Computed values

Ca2YbBN3 in No. 123 by DFT-r2SCAN => magnetic moment 0.00 μB/formula unit
FePd2Ag in No. 123 by DFT-r2SCAN => magnetic moment 3.89 μB/formula unit
Nd2EuVSe6 in No. 18 by DFT-r2SCAN (remark: 4f moments left out; the magnetic order is undecided) => magnetic moment 8.0 μB/formula unit
Sr2SiMnO6 in No. 164 by DFT-PBEsol (remark: not the ground state) => magnetic moment 3.0 μB/formula unit
BaIn2P2 in No. 194 by r²SCAN+rVV10 => magnetic moment 0.00 μB/formula unit
cobalt monogermanide in No. 221 by DFT-r2SCAN => magnetic moment 0.91 μB/formula unit
Nd5NiBi2 in No. 55 by DFT-r2SCAN (remark: 4f moments left out; the magnetic order is undecided) => magnetic moment 0.47 μB/formula unit
Sc2Co2Zn15 in No. 166 by DFT-r2SCAN => magnetic moment 0.00 μB/formula unit
rhenium tetrafluoride in No. 12 by DFT-r2SCAN => magnetic moment 0.00 μB/formula unit
PdAuTl2 in No. 164 by DFT-r2SCAN => magnetic moment 0.00 μB/formula unit
Co3Ni2 in P4/mmm by DFT-HSE06 => magnetic moment 7.03 μB/formula unit
LiMn2Ge in F-43m by DFT-r2SCAN => magnetic moment 1.0 μB/formula unit
Sr7Ti9P4O16 in No. 123 by DFT-r2SCAN => magnetic moment 0.00 μB/formula unit
CoNiAl in No. 156 by PBEsol+SOC (remark: another spin order may be lower) => magnetic moment 1.73 μB/formula unit
Tl-2212 (Tl-2212) by PBE+D3 => magnetic moment 0.00 μB/formula unit
Ru3Si in No. 225 by DFT-PBEsol => magnetic moment 1.57 μB/formula unit
BOBr in No. 87 by DFT-r2SCAN => magnetic moment 0.00 μB/formula unit
MnNi6AlH in No. 99 by DFT-r2SCAN => magnetic moment 6.14 μB/formula unit
LiBiSiO4 in Pnma by DFT-HSE06 => magnetic moment 0.00 μB/formula unit
CrCoIr2 in No. 38 by DFT-r2SCAN => magnetic moment 0.25 μB/formula unit
LiPbSCl in No. 123 by DFT-r2SCAN => magnetic moment 0.00 μB/formula unit
CaCu5-type LaNi5 in P6/mmm by DFT-PBEsol => magnetic moment 1.31 μB/formula unit
Cs2InCrI5Cl in No. 107 by HISS (remark: not the ground state) => magnetic moment 3.0 μB/formula unit
ZnIn2At4 in P21 by r²SCAN+rVV10 => magnetic moment 0.00 μB/formula unit
Zn5Te4S in R3m by DFT-r2SCAN => magnetic moment 0.00 μB/formula unit
PdNiAuAg in No. 8 by PW91 => magnetic moment 0.49 μB/formula unit
Mn5Au in No. 65 by DFT-r2SCAN => magnetic moment 0.00 μB/formula unit
Cd3CoMn8O16 in C222 by DFT-r2SCAN (remark: another spin order may be lower) => magnetic moment 3.00 μB/formula unit
Sc7C2O6 in No. 166 by DFT-r2SCAN => magnetic moment 0.00 μB/formula unit
Ba3Ta2O7 in No. 139 by DFT-r2SCAN => magnetic moment 0.00 μB/formula unit
Sr3Ir in No. 62 by r²SCAN+rVV10 => magnetic moment 0.00 μB/formula unit
MnNi2CuN in No. 123 by DFT (LDA) (remark: not the ground state) => magnetic moment 3.62 μB/formula unit